DFT results

crystal; symmetry; system; functional; longitudinal elastic constant c_l (input to AMSET) [GPa]
MgH2 (magnesium dihydride); Pa-3, cubic; temperature: 300, carriers: holes, doping: 19; strained cells' stresses (r²SCAN+rVV10); 117
Dy2O2Te (dysprosium oxide telluride); I4/mmm, tetragonal; -; strained cells' stresses (PBEsol); 150